Computed values

[r2SCAN meta-GGA] ThCoGe2 (Cmcm), (061) surface: adsorption energy of the undissociated H₂ molecule with the r²SCAN meta-GGA = -0.30 eV
[r2SCAN meta-GGA] orthorhombic La₃ZnO (Imma), (101) facet: adsorption energy of the undissociated H₂ molecule with the r²SCAN meta-GGA = -0.20 eV
[r2SCAN meta-GGA] triclinic Ac₆PdI₁₀ (P1̄), (001) facet: adsorption energy of the undissociated H₂ molecule with the r²SCAN meta-GGA = -0.05 eV